crystal & symmetry & system & functional & remark & result \\
\hline
Zr4P2Se3S & Pm & -0.75% uniaxial strain along [100] & HSE06+D3(BJ) & - & strain energy E_s 0.580 meV atom⁻¹; uniaxial stress (tension positive) -1.176 GPa \\
Hg3SeTe2 & No. 119 & uniaxial strain ε = -1.5% along [100] & DFT (PBEsol) & - & strain energy E_s 0.872 meV atom⁻¹; uniaxial stress (tension positive) -0.593 GPa \\
Bi2OS2 & No. 129 & +3% equibiaxial strain in (001) & PET-MAD-S 1.6+D3(BJ) (machine-learned potential) & - & strain energy E_s 20.94 meV atom⁻¹; average of the two in-plane principal stresses (tension taken as positive) 4.973 GPa \\
trizinc diantimonide & No. 12 & +2.4% equibiaxial strain in (010) & PET-MAD-S 1.6 (machine-learned potential) & - & strain energy E_s 6.883 meV atom⁻¹; average of the two in-plane principal stresses (tension taken as positive) 1.736 GPa \\
InAlSb2 & P-4m2 & +1.6% biaxial strain in the (001) plane, other dimensions held & LAK & - & strain energy E_s 5.403 meV atom⁻¹; average of the two in-plane principal stresses (tension taken as positive) 1.578 GPa \\
trigonal AgC2N3 & P3121 & +4.5% shear strain between [0001] and [11-20] & DFT (PBEsol) & doubtful: the cell isn't fully relaxed & strain energy E_s 0.241 meV atom⁻¹; σ_shear 0.152 GPa \\
Hg2Mg2Se3Te & P-4m2 & +1.6% biaxial strain in the (100) plane, other dimensions held & PET-MAD-S 1.6 (machine-learned potential) & - & strain energy E_s 4.658 meV atom⁻¹; average of the two in-plane principal stresses (tension taken as positive) 1.532 GPa \\
Ta4InGa & C2/m & +2% biaxial strain in the (001) plane, other dimensions held & CHGNet 0.3.0 (machine-learned potential) & doubtful: it relaxed to a cell whose proportions differ from the given one's by over 8% & strain energy E_s 14.93 meV atom⁻¹; average of the two in-plane principal stresses (tension taken as positive) 6.291 GPa \\